First-principles data

Mg3CdZn12Te16 in I-4m2 | HSEsol | volume of the unit cell: 1870 Å³ | number of formula units Z: 2 | volume per atom: 29.22 Å³
Ag3NbSeTe3 in R3m | PET-OMat-S (machine-learned potential) | volume of the unit cell (hexagonal axes, 24 atoms): 653.2 Å³
CsNaSe in P-6m2 | SCAN | volume of the unit cell (Z = 1): 107.4 Å³
I2Cl in P1 | PET-OMAD-S+D3(BJ) (machine-learned potential) | volume of the unit cell (6 atoms): 203.7 Å³ | volume per atom: 33.96 Å³
LaLuO3 in P6_3/mmc | SevenNet-0+D3(BJ) (machine-learned potential) | volume of the unit cell (10 atoms): 160.0 Å³
ZrCuPb2 in P4/nmm | PBEsol | volume of the unit cell (8 atoms): 168.5 Å³
NaAc4AsTe4 in R-3m | r²SCAN | volume of the unit cell (hexagonal axes, Z = 3): 1093 Å³ | volume per atom: 36.44 Å³
PbHfH6 in C2/m | PET-MAD-S 1.6 (machine-learned potential) | volume of the unit cell (16 atoms): 141.5 Å³
CrSi in P213 | r²SCAN | volume of the unit cell: 94.66 Å³ | number of atoms in the cell: 8
ThSeF2 in Pmmn | PBEsol | volume of the unit cell (8 atoms): 135.3 Å³
AcLaTl2Se4 in P2/m | SevenNet-l3i5 (machine-learned potential) | volume of the unit cell (Z = 1): 272.3 Å³
HfOSe in P4/nmm | SevenNet-0 (machine-learned potential) | volume of the unit cell: 89.89 Å³ | number of atoms in the cell: 6 | volume per atom: 14.98 Å³
AgAl3 in I4/mmm | PET-OMat-S (machine-learned potential) | volume of the unit cell: 136.0 Å³ | number of atoms in the cell: 8
NbMo2 in Fd-3m | r2SCAN+rVV10 | volume of the unit cell: 407.4 Å³ | number of atoms in the cell: 24
AgCuFeO4 in C2/m | r2SCAN+U | volume of the unit cell: 327.6 Å³ | number of formula units Z: 4
Mg2CoCl6 in P-31m | r2SCAN+U+rVV10 | volume of the unit cell (9 atoms): 195.0 Å³
Sn2GePb in Pmm2 | PBE+D3(BJ) | volume of the unit cell (Z = 1): 135.6 Å³
tellurobismuthite (Bi2Te3) | HSE06 | volume of the unit cell (hexagonal axes): 545.4 Å³ | number of atoms in the cell: 15
SrAg2GaAl in Imm2 | HSE06 | volume of the unit cell (10 atoms): 225.6 Å³
Ag2GaBSSe3 in P1 | r²SCAN | volume of the unit cell (8 atoms): 168.1 Å³
Ti4GeC2P in P-6m2 | r2SCAN-L | volume of the unit cell (Z = 1): 104.2 Å³
CoNi3Si8 in Imma | SevenNet-l3i5 (machine-learned potential) | volume of the unit cell: 631.7 Å³ | number of formula units Z: 4 | volume per atom: 13.16 Å³
BaCd2O3 in Immm | MACE-MPA-0 (machine-learned potential) | volume of the unit cell: 201.5 Å³ | number of atoms in the cell: 12
Fe5NiB2 in I4/mcm | r²SCAN | volume of the unit cell (32 atoms): 318.4 Å³